Calculations on rock salt ZrN in Fm3̄m with LDA yield a unit cell volume of 92.72 Å³ and a number of atoms in the cell of 8.
Calculations on hexagonal Ba2 O9 Si3 Sr1 in P6₃/m with r²SCAN yield a unit cell volume of 477.6 Å³ and a number of atoms in the cell of 30.
Calculations on body-centered tetragonal In with optB88-vdW yield a unit cell volume of 55.34 Å³ and a number of atoms in the cell of 2.
With r²SCAN, we obtain for Ta2Nb4S15 in Cm a unit cell volume of 972.6 Å³ and a number of formula units Z of 2.
With r²SCAN, we obtain for tetragonal Ga4 La1 in I4/mmm a unit cell volume (10 atoms) of 204.7 Å³.
With r²SCAN, we obtain for BeZn3O4 in I-42m a unit cell volume of 164.9 Å³, a number of atoms in the cell of 16 and a volume per atom of 10.31 Å³.
With PBE, we obtain for orthorhombic Co1 Fe1 Ni1 Pd1 in Pmmm a unit cell volume (4 atoms) of 49.30 Å³.
Calculations on rhombohedral F6 Fr2 K1 V1 in R3̄m with r²SCAN+U yield a unit cell volume (hexagonal axes, Z = 3) of 573.6 Å³ and a volume per atom of 19.12 Å³.
With r²SCAN, we obtain for LaY5As6 in C2/m a unit cell volume of 613.3 Å³ and a number of formula units Z of 2.
With mBEEF, we obtain for FeNiAl2 in P4/mmm a unit cell volume of 45.84 Å³, a number of formula units Z of 1 and a volume per atom of 11.46 Å³.
Calculations on tetragonal Ag2 Cu1 Zr1 in I4̄m2 with r²SCAN-L yield a unit cell volume of 138.3 Å³ and a number of atoms in the cell of 8.
Calculations on K4Sn5 in I4mm with r²SCAN yield a unit cell volume (18 atoms) of 759.4 Å³ and a volume per atom of 42.19 Å³.
With r²SCAN+rVV10, we obtain for triclinic C2 N2 S2 Sn1 in P1̄ a unit cell volume (Z = 2) of 272.9 Å³.
With r²SCAN, we obtain for cubic In7 Pd8 Zr1 in Pm3̄m a unit cell volume (Z = 1) of 281.9 Å³.
Calculations on orthorhombic Hf1 O6 Si2 in C222 with PET-OMAD-S+D3(BJ) (machine-learned potential) yield a unit cell volume of 301.5 Å³ and a number of formula units Z of 2.
With PBE, we obtain for monoclinic As1 Hg1 In1 S3 in Cc a unit cell volume (24 atoms) of 637.5 Å³.